Calculated properties

formula & symmetry & method & result \\
\hline
Sc6CBi2 & Fm-3m & DFT-r2SCAN & C11 96.0 GPa; C12 64.1 GPa; C44 53.2 GPa \\
monoclinic O6PrSbSr2 & P21/c, no. 14 & DFT-r2SCAN & C11 207 GPa; C12 116 GPa; C13 78.5 GPa; C22 220 GPa; C23 73.7 GPa; C33 243 GPa \\